First-principles data

Calculations on free holes in hexagonal BaCdGe (P63/mmc) with HSE06 with spin–orbit coupling yield a Seebeck coefficient (1e+18 cm⁻³ doping, 600 K) of 1 μV/K, a Seebeck coefficient (1e+19 cm⁻³ doping, 600 K) of 6 μV/K and a Seebeck coefficient (1e+20 cm⁻³ doping, 600 K) of 47 μV/K. Calculations on LaY2Pt2 (P4/mbm) with r2SCAN meta-GGA yield a lightness (L*) of 79, a redness (a*) of 3, a CIE b* of 8 and a C* of 9. With r²SCAN+rVV10, we obtain for amorphous silicon-boron-nitrogen-hydrogen (11 at.% Si, 39 at.% B, 27 at.% N and 23 at.% H, ρ = 2.801 g/cm³) (remark: a learned potential made the glass; the glass is under strong stress) a Cahill-Pohl minimum thermal conductivity at 300 K of 2.0 W m⁻¹ K⁻¹, a Cahill-Pohl minimum thermal conductivity at high temperature of 4.1 W m⁻¹ K⁻¹, a longitudinal speed of sound of 12.1 km/s and a shear-wave velocity VS of 7.08 km/s. Calculations on tetragonal O2PbZr2 (I4/mmm) with r2SCAN meta-GGA yield a V/N of 16 A^3/atom. Calculations on orthorhombic PtSr2 (Pnnm) with r2SCAN meta-GGA yield a Sr–Pt nearest-neighbor distance of 3.02 Å. Calculations on a Co vacancy defect in half-Heusler CoSbTi with r²SCAN with HSE06 band edges yield an unpaired electron count at charge +1 of 0.00 and an unpaired electron count at charge -1 of 2. Calculations on InGaS2 (Pmn21) with r2SCAN meta-GGA yield an ε∞ (r2SCAN) of 8.07. With r2SCAN meta-GGA, we obtain for tetragonal Al6CrZr (P4/mmm) a mean Bader effective charge QB of Zr of 0.81 e, a mean Bader effective charge QB of Cr of -0.19 e and a mean Bader effective charge QB of Al of -0.10 e. With DFT-LDA, we obtain for rhombohedral Sb (R-3m) (-1% biaxial strain in the (11-20) plane) (remark: doubtful: the k-mesh, or the interpolation on it, may be too coarse) an average DOS within approximately ±0.2 eV of the Fermi level of 0.069 states/eV per atom. With r2SCAN meta-GGA, we obtain for rhombohedral F6SbTl (R-3m) an E above hull of 6 meV/atom, a crystal binding energy relative to isolated atoms of 3.71 eV/atom, a density ρ of 5.46 g/cc and a DFT+SOC formation energy of -2.437 eV/atom. Calculations on a neutral O interstitial in Pd3SbO8 (R-3m) (24-atom cell, from the pure elements) with r2SCAN meta-GGA yield a defect formation energy of 1.4 eV. With r²SCAN+rVV10, we obtain for orthorhombic Br2Cl2Cs2Pd (Cmmm) an electron effective mass of 1.20 m_0. With r²SCAN+U, we obtain for monoclinic Br6CeCsTl2 (P21/c) a m(Ce) of 1.01 μB. With HSE06 hybrid DFT, we obtain for a Ru interstitial defect in orthorhombic HfO2 (Pca21) (remark: further charges may be stable) a transition level (0/2−) above Ev of 4.85 eV and a transition level (0/2−) below Ec of 1.23 eV. With QSGW, we obtain for Cs2K4Zn2O5 (C2/m) a calculated energy band gap of 5.5 eV. Calculations on rhombohedral Ba4O12Ta2W (R3m) (at 600 K) with r2SCAN meta-GGA yield a frequency at which the normalised accumulated lattice thermal conductivity for 100 nm crystallites reaches 50% of 61 1/cm and a frequency at which the normalised accumulated lattice thermal conductivity for 100 nm crystallites reaches 90% of 329 1/cm. With r²SCAN+rVV10, we obtain for amorphous Ta0.57Hf0.36Si0.07O2.29 (remark: a learned potential made the glass; this method failed its lab check; its conductivities tend to be low) an Allen-Feldman thermal conductivity at 100 K of 0.356 W m⁻¹ K⁻¹, an Allen-Feldman thermal conductivity at 150 K of 0.478 W m⁻¹ K⁻¹, an Allen-Feldman thermal conductivity at 200 K of 0.568 W m⁻¹ K⁻¹, an Allen-Feldman thermal conductivity at 250 K of 0.634 W m⁻¹ K⁻¹, an Allen-Feldman thermal conductivity at 400 K of 0.749 W m⁻¹ K⁻¹ and an Allen-Feldman thermal conductivity at 500 K of 0.788 W m⁻¹ K⁻¹. Calculations on β-NiZn (Pm-3m) with r2SCAN meta-GGA yield a transport spin polarization (negative if minority spins dominate) of 39 %, a smallest principal value of the plasma frequency tensor of 6.49 eV, a max. eigenvalue of the ωp tensor of 6.49 eV, a bulk resistivity times mean free path, ρ0λ of 9.0 10⁻¹⁶ Ω m², a resistivity × electron MFP, best axis of 9.0 10⁻¹⁶ Ω m² and a product of bulk resistivity and mean free path along the least favourable axis of 9.0 10⁻¹⁶ Ω m². Calculations on cubic Cu3EuMn4O12 (Im-3) with DFT (PBEsol) (remark: not the ground state) yield an average DOS within approximately ±0.4 eV of the Fermi level of 0.578 states/eV per atom, a spin polarization around the Fermi energy of 62.21 % and a largest atomic spin magnetic moment of 6.256 μB. With TPSS, we obtain for tetragonal Ca3N6W2 (I4/mmm) an average DOS within approximately ±0.4 eV of the Fermi level of 0.096 states/eV per atom. With DFT (PBEsol), we obtain for orthorhombic ordered In0.2Al0.8Sb (Imm2) a bulk modulus K of 51 GPa. Calculations on tetragonal BiIn7Rb2 (P-4m2) with r2SCAN meta-GGA yield a total DOS at the Fermi energy calculated with SOC of 0.41 per eV per atom. Calculations on monoclinic As4CaIn2Sr2 (C2/m) with r²SCAN+rVV10 shifted to the HSE06 gap yield a calculated E_onset − Eg of 0.28 eV, a lowest photon energy with direct absorption coefficient α_dir ≥ 10 μm⁻¹ of 1.88 eV, a direct absorption coefficient at 589 nm of 19 per μm and an ideal solar cell efficiency η (thickness L = 0.5 μm, direct absorption) of 18.9 %. Calculations on cubic Ge4Hf3Ni4Ti (P-43m) (elements: Hf and Ti) with r2SCAN meta-GGA yield a formation energy E_f of the most favorable Hf–Ti swap defect of -0.04 eV. With r2SCAN meta-GGA, we obtain for a Ta2Ni/6H-SiC(0001) Schottky contact an interface energy of 1.71 J/m². Calculations on Ga4Sb3As (P3m1) with DFT-LDA yield an average DOS within approximately ±0.2 eV of the Fermi level of 0.039 states/eV per atom. With r2SCAN meta-GGA, we obtain for trigonal IrNi2Sb6 (P-31m) a ratio of absorption cross-section to particle volume for a small sphere suspended in water at wavelengths of 400 to 700 nm of 8.0 μm²/μm³ and a ratio of absorption cross-section to particle volume for a small sphere suspended in water at wavelengths of 700 to 1350 nm of 2.5 μm²/μm³. Calculations on triclinic Cu8Ir8O48SbSr15 (P1) with r²SCAN+U yield a shear modulus μ of 52 GPa and a Young modulus of 138 GPa. Calculations on Mg4B4O (P-3m1) with r2SCAN meta-GGA yield a bulk modulus K of 121 GPa. Calculations on monoclinic BaS3Sn2 (C2/c) with r²SCAN+rVV10 yield a calculated smallest direct gap including spin–orbit coupling (SOC) of 1.22 eV. Calculations on orthorhombic Co3CuHf8 (C222) with r2SCAN meta-GGA yield a Drude plasma frequency of 1.95 eV, a root-mean-square Fermi velocity of 1.80 ×10⁵ m/s, a λ × ρ0 of 26.1 ×10⁻¹⁶ Ω m², a plasma frequency along the direction where it is lowest of 1.83 eV, a largest principal plasma frequency of 2.06 eV and a ρλ along the most favorable axis of 23.2 ×10⁻¹⁶ Ω m². Calculations on columbite-type NiO6V2 (Pbcn) with r²SCAN+U yield an O rms displacement from equilibrium along a, ⟨u_a²⟩^(1/2), at 298 K of 0.074 Å, a u_rms(O) along b at 298 K of 0.076 Å and a u_rms,∥c(O, 298 K) of 0.071 Å.